DFT results

RbLiPuS₃ (P2₁/m); r2SCAN+rVV10; size of the spin moment per plutonium atom with spin-orbit interaction included: 3.78 Bohr magnetons; total spin magnetic moment with spin-orbit coupling: 3.86 μB per formula unit
SnVF₄ (Cmmm); r2SCAN+U; mean atomic spin moment of vanadium including its induced spin density: 3 Bohr magnetons
K₂ScHBr₆ (P1̄); r2SCAN+rVV10; distance to the convex hull: 42 meV per atom; E_coh per atom: 3.33 eV/atom; volumetric mass density: 3.32 g/cm3
Ba₃Lu₂MoO₉ (P3̄m1); DFT (r2SCAN); Mo 4d PDOS per atom integrated over occupied states: 3.4; occupied Mo 4d band centre relative to the VBM: -4.73 eV; O 2p PDOS per atom integrated over occupied states: 5.0; occupied O 2p band centre relative to the VBM: -2.23 eV